Calculated properties

Ge₄TiSnO₈ in P2/m
functional: GGA-PBEsol
cell volume V: 196.0 Å³
number of formula units Z: 1